Calculated properties

[DFT (r2SCAN)] FeMn₃ (Immm): magnetic moment = 0.00 Bohr magnetons per atom
[DFT (PBEsol)] Co₂Cu₃Ni₃ (Pm): magnetic moment = 0.58 Bohr magnetons per atom
[hybrid DFT (HSE06)] orthorhombic copper germanium selenide: magnetic moment = 0.00 Bohr magnetons per atom
[hybrid DFT (HSE06)] zircon-type neodymium chromate(V) (remark: 4f moments left out): magnetic moment = 0.00 Bohr magnetons per atom
[r2SCAN+U] CeIn2GaI6 (R3): magnetic moment = 0.10 Bohr magnetons per atom
[BLYP] AsO₆SnV (P312) (remark: not the ground state): magnetic moment = 0.21 Bohr magnetons per atom
[DFT (r2SCAN)] Hf₃O₈Sn (P1): magnetic moment = 0.00 Bohr magnetons per atom
[DFT (r2SCAN)] K₂PrS₄Sb (C2) (remark: 4f moments left out): magnetic moment = 0.00 Bohr magnetons per atom